{"formula": "rhombohedral AlSiTe", "sg": "R-3m", "xc": "derived from a calculation of masses (PBEsol's bands fitted to HSE06's, without spin-orbit coupling)", "limited density-of-states mass of the electrons in HSE06 [mₑ]": 2.35}